Computed values

Ge1 Hf1 O8 Zr2 [Cmmm, orthorhombic] | MACE-MPA-0 (machine-learned potential) | unit-cell volume (Z = 2): 294.4 Å³